Simulation summary

- MgAl in P4/mmm: AM05 unit cell volume (2 atoms) 37.70 Å³
- Zn4SnSiO8 in P2/m: rigid-ion Morse (force field) unit cell volume 140.9 Å³, number of atoms in the cell 14